First-principles data

- Nb₅Ga₃ in I4/mcm, no. 140: DFT (PBE) volume of the unit cell 545.0 Å³, number of atoms in the cell 32